{"compound": "NbSi7C8", "space_group": "No. 156", "method": "PBEsol+DMFT", "γ [mJ/(mol K²)]": 5.89}
{"compound": "Cs(H2S)(SeH)", "space_group": "No. 8", "method": "a learned potential, harmonic, at constant volume, on a structure that the potential relaxed and DFT didn't", "lattice specific heat Cv at 298 K (harmonic phonons, ML potential) [J/(mol K)]": 106.2}